Calculated properties

* L21 Fe2TaAl: r²SCAN's harmonic phonons zero-point shift of the gap at a fixed lattice, with r2SCAN's phonons -49 meV, shift of the gap at 300 K at a fixed lattice, with r2SCAN's phonons -82 meV